First-principles data

- rhombohedral CsRh3PbS2 (No. 166): PBEsol formation energy -0.4 eV per atom
- Al3BP4 (P-43m): PBE formation energy -0.4 eV per atom
- Ca5Ir9Sn2B2 (P-6m2): r²SCAN formation energy -0.6 eV per atom
- orthorhombic PbMgSi2Se6 (No. 43): r2SCAN+rVV10 formation energy -0.7 eV per atom
- monoclinic CaHf2SeS3 (No. 6): r²SCAN formation energy -1.9 eV per atom
- tetragonal SiO2 (No. 119): PBE formation energy -2.8 eV per atom [experiment: SiO2 (alpha, P3121): formation enthalpy -910.94 kJ/mol, or -3.1471 eV/atom (298 K)]
- ZnAl2GeN4 (I-4): r2SCAN+rVV10 formation energy -1.0 eV per atom
- orthorhombic BaCaPd (No. 62): r²SCAN formation energy -0.5 eV per atom
- RbClO4 (Cmcm): PBE formation energy -0.6 eV per atom [experiment: RbClO4 (Pnma): formation enthalpy -0.75071 eV/atom (298 K)]
- monoclinic Fe3Ti4O13 (No. 8): r2SCAN+U formation energy -2.5 eV per atom
- triclinic LiSi2BO6 (No. 1): r²SCAN formation energy -2.8 eV per atom
- tetragonal NaAgZn2As2 (No. 129), no spin: r²SCAN formation energy -0.3 eV per atom
- Mg2ZnP2 (Cmc21): r²SCAN formation energy -0.6 eV per atom
- ScGaO3 (P63/mmc): r²SCAN formation energy -3.0 eV per atom
- monoclinic Ac2O2(SO4) (No. 15): r²SCAN formation energy -3.0 eV per atom
- rhombohedral BeNiAlN2 (No. 160): PBE formation energy -0.7 eV per atom